Computed values

[GFN1-xTB (tight binding)] InGaN2 (P-4m2), +1% biaxial strain parallel to (110): energy relative to the unstrained cell = 1.074 meV/atom, mean in-plane stress, positive in tension = 1.153 GPa
[GFN1-xTB (tight binding)] wurtzite carborundum, +3% biaxial strain parallel to (10-10): energy relative to the unstrained cell = 27.87 meV/atom, mean in-plane stress, positive in tension = 12.64 GPa
[GGA-PBEsol] Mg2Si (Fm-3m), +3% uniaxial strain along [111], other dimensions held: energy relative to the unstrained cell = 6.522 meV/atom, uniaxial stress, positive in tension = 3.184 GPa
[GGA-PBEsol] ferroselite (iron diselenide), -2.4% biaxial strain parallel to (100): energy relative to the unstrained cell = 18.23 meV/atom, mean in-plane stress, positive in tension = -7.803 GPa
[GFN1-xTB (tight binding)] AlB3N4 (P-4m2), -0.75% biaxial strain parallel to (100): energy relative to the unstrained cell = 1.776 meV/atom, mean in-plane stress, positive in tension = -5.255 GPa
[vdW-DF-cx] HfPtSi (F-43m), -1.5% biaxial strain parallel to (111): energy relative to the unstrained cell = 8.271 meV/atom, mean in-plane stress, positive in tension = -4.756 GPa
[optB88-vdW] carbon (C) (R-3m), -3% biaxial strain parallel to (0001): energy relative to the unstrained cell = 65.08 meV/atom, mean in-plane stress, positive in tension = -41.49 GPa
[GGA-PBEsol] δ-Al3Ni2 (P-3m1), +2% uniaxial strain along [0001] (remark: doubtful): energy relative to the unstrained cell = 4.755 meV/atom
[GGA-PBEsol] zinc monoselenide (ZnSe), +2% (001) biaxial strain, out-of-plane dimension fixed: energy relative to the unstrained cell = 6.244 meV/atom, mean in-plane stress, positive in tension = 2.594 GPa
[PET-OMat-S (machine-learned potential)] sodium antimony hexafluoride (NaSbF6) (Fm-3m), +1.5% [111] uniaxial strain: energy relative to the unstrained cell = 0.189 meV/atom, uniaxial stress, positive in tension = 0.218 GPa
[SevenNet-0 (machine-learned potential)] InSbOF5 (C2/m), under +4.5% shear between [001] and [010]: energy relative to the unstrained cell = 1.118 meV/atom, shear stress = 0.545 GPa
[EAM (force field)] CaF2-type platinum dialuminide, +0.8% biaxial strain parallel to (110): energy relative to the unstrained cell = -0.655 meV/atom, mean in-plane stress, positive in tension = -0.809 GPa
[GGA-PBEsol] L12 Ag3In, -0.5% biaxial strain parallel to (001) (remark: doubtful: the k-mesh, or the interpolation on it, may be too coarse): energy relative to the unstrained cell = -0.350 meV/atom, mean in-plane stress, positive in tension = 0.325 GPa
[GGA-PBE] β-BaCu2S2, +3% (001) biaxial strain, out-of-plane dimension fixed: energy relative to the unstrained cell = 14.80 meV/atom, mean in-plane stress, positive in tension = 3.896 GPa
[r²SCAN] K3NaCr2O8 (P-3m1), +3% uniaxial strain along [0001], other dimensions held: energy relative to the unstrained cell = 2.928 meV/atom, uniaxial stress, positive in tension = 2.135 GPa
[GGA-PBEsol] LiBGeO4 (I-4), +1.6% biaxial strain in the (001) plane, other dimensions held: energy relative to the unstrained cell = 2.540 meV/atom, mean in-plane stress, positive in tension = 3.057 GPa
[GFN1-xTB (tight binding)] W7Mo (P-4m2), -1% uniaxial strain along [110]: energy relative to the unstrained cell = 0.820 meV/atom, uniaxial stress, positive in tension = -1.386 GPa
[GGA-PBEsol] In2AlN3 (P-3m1), under +4.5% shear between [0001] and [11-20]: energy relative to the unstrained cell = 7.789 meV/atom, shear stress = 4.992 GPa
[LAK] SiGe (Pmma), -1.5% biaxial strain in the (001) plane, other dimensions held: energy relative to the unstrained cell = 6.357 meV/atom, mean in-plane stress, positive in tension = -3.155 GPa
[GGA-PBE] NaYSe2 (R-3m), -0.8% biaxial strain parallel to (0001): energy relative to the unstrained cell = 1.024 meV/atom, mean in-plane stress, positive in tension = -0.796 GPa
[PET-MAD-S 1.6 (machine-learned potential)] D022 NbAl3 (I4/mmm), +2% uniaxial strain along [110]: energy relative to the unstrained cell = 5.304 meV/atom, uniaxial stress, positive in tension = 5.243 GPa
[PET-OMat-S (machine-learned potential)] O3-NaScO2, +2% (0001) biaxial strain, out-of-plane dimension fixed: energy relative to the unstrained cell = 9.344 meV/atom, mean in-plane stress, positive in tension = 5.968 GPa
[GGA-PBEsol] t-zirconium(IV) oxide, +3% biaxial strain parallel to (001): energy relative to the unstrained cell = 32.72 meV/atom, mean in-plane stress, positive in tension = 15.43 GPa
[PBE+D3] aluminium antimonide (AlSb), -3% [110] uniaxial strain: energy relative to the unstrained cell = 6.908 meV/atom, uniaxial stress, positive in tension = -2.484 GPa
[Tersoff (force field)] zinc monoxide (ZnO), -1.5% biaxial strain parallel to (0001): energy relative to the unstrained cell = 3.739 meV/atom, mean in-plane stress, positive in tension = -3.439 GPa
[PET-OMat-S (machine-learned potential)] zinc-blende SiSn, [111] axis strained by +2%, remaining dimensions unchanged: energy relative to the unstrained cell = 3.652 meV/atom, uniaxial stress, positive in tension = 2.076 GPa
[MACE-MPA-0 (machine-learned potential)] gold (Au), +1.5% biaxial strain parallel to (110): energy relative to the unstrained cell = 3.075 meV/atom, mean in-plane stress, positive in tension = 1.885 GPa
[LAK] rhombohedral potassium metaniobate, -1.5% biaxial strain parallel to (0001): energy relative to the unstrained cell = 6.045 meV/atom, mean in-plane stress, positive in tension = -4.386 GPa
[r²SCAN] InAl2NAs2 (I-4m2), -1% biaxial strain in the (001) plane: energy relative to the unstrained cell = 1.635 meV/atom, mean in-plane stress, positive in tension = -1.416 GPa
[GGA-PBEsol] ceria (ceric oxide), -2% [111] uniaxial strain: energy relative to the unstrained cell = 2.894 meV/atom, uniaxial stress, positive in tension = -3.417 GPa
[PBEsol+D3] MgZnO2 (P3m1), [0001] axis strained by +4.5%, remaining dimensions unchanged: energy relative to the unstrained cell = 11.18 meV/atom, uniaxial stress, positive in tension = 6.753 GPa
[optB88-vdW] AlBN2 (R3m), -1.6% biaxial strain parallel to (0001): energy relative to the unstrained cell = 7.714 meV/atom, mean in-plane stress, positive in tension = -9.573 GPa